Simulation summary

| Compound | Space group | System | Method | Result |
|---|---|---|---|---|
| MgCd2Te3 | Cc, No. 9 | at 300 K | r²SCAN+rVV10 | lattice thermal conductivity 3.5 W/(m K); isotopically pure lattice thermal conductivity 3.5 W/(m K); lattice thermal conductivity in 100 nm grains 1.6 W/(m K); lattice thermal diffusivity 3.0 mm²/s; isochoric heat capacity 1.17 MJ/(m³ K); heat capacity weighted anharmonic linewidth percent of frequency 1.8 |
| YMnCl6 | C2, No. 5 | - | r²SCAN+U+rVV10 | nearest neighbours (Mn–Cl) 2.29 Å; nearest neighbours (Y–Cl) 2.60 Å |